Calculated properties

r2SCAN+rVV10 run on Ce2 Pu1 Rb3 Te6 (C2/m) finished: mean Bader basin volume (Rb) = 30.1 Å³, mean Bader basin volume (Ce) = 23.1 Å³, mean Bader basin volume (Pu) = 23.8 Å³, mean Bader basin volume (Te) = 52.0 Å³
DFT (r2SCAN) run on Al1 Ba2 Ga1 Pd6 (R-3m) finished: mean Bader basin volume (Ba) = 27.0 Å³, mean Bader basin volume (Pd) = 23.5 Å³, mean Bader basin volume (Ga) = 16.6 Å³, mean Bader basin volume (Al) = 7.2 Å³
DFT (r2SCAN) run on Ca2HfS4 (Pbam) finished: mean Bader basin volume (Ca) = 13.6 Å³, mean Bader basin volume (Hf) = 12.4 Å³, mean Bader basin volume (S) = 29.7 Å³
DFT (r2SCAN) run on Ti2FeCo3 (R-3m) finished: mean Bader basin volume (Ti) = 10.5 Å³, mean Bader basin volume (Fe) = 13.3 Å³, mean Bader basin volume (Co) = 13.9 Å³
DFT (r2SCAN) run on Ag4 In1 Zn3 (Immm) finished: mean Bader basin volume (Ag) = 18.0 Å³, mean Bader basin volume (Zn) = 14.3 Å³, mean Bader basin volume (In) = 19.7 Å³
DFT (r2SCAN) run on Si19 Te8 (R3c) finished: mean Bader basin volume (Si) = 17.5 Å³, mean Bader basin volume (Te) = 31.7 Å³
r2SCAN+rVV10 run on Ag2 Ba1 Sc1 Se4 (I222) finished: mean Bader basin volume (Ag) = 21.5 Å³, mean Bader basin volume (Ba) = 26.5 Å³, mean Bader basin volume (Sc) = 12.0 Å³, mean Bader basin volume (Se) = 32.6 Å³
DFT (r2SCAN) run on Ge1 Ni9 Ti2 (P4/mmm) finished: mean Bader basin volume (Ti) = 8.8 Å³, mean Bader basin volume (Ni) = 11.7 Å³, mean Bader basin volume (Ge) = 12.5 Å³
DFT (r2SCAN) run on Ga13 Sn3 (Amm2) finished: mean Bader basin volume (Ga) = 19.1 Å³, mean Bader basin volume (Sn) = 25.5 Å³
DFT (r2SCAN) run on Ni2 Y7 Zn1 (P4/mbm) finished: mean Bader basin volume (Y) = 22.9 Å³, mean Bader basin volume (Ni) = 30.7 Å³, mean Bader basin volume (Zn) = 35.0 Å³
DFT (r2SCAN) run on V2NiIr9 (P4/mmm) finished: mean Bader basin volume (V) = 8.3 Å³, mean Bader basin volume (Ni) = 9.7 Å³, mean Bader basin volume (Ir) = 15.3 Å³
r2SCAN+rVV10 run on C13H18N4O2 (P-1) finished: mean Bader basin volume (C) = 8.9 Å³, mean Bader basin volume (H) = 6.2 Å³, mean Bader basin volume (O) = 16.5 Å³, mean Bader basin volume (N) = 12.3 Å³